Formula, Space group, Theory, Result
monoclinic Ru2Sm5, C2/c, r2SCAN meta-GGA, volume of the conventional unit cell 763.6 Å³; number of formula units Z 4; volume per atom 27.27 Å³
orthorhombic FeMo19Si40, C222, r2SCAN meta-GGA, volume of the conventional unit cell 1591 Å³; number of formula units Z 2